Within DFT-PBEsol, monoclinic Ir2O2(BO3) (#15) is found to have a magnetic moment of 0.00 μB/formula unit.